Computed values

zinc-blende GaN (#216); GGA-PBE; unit cell volume (Z = 4) 94.15 Å³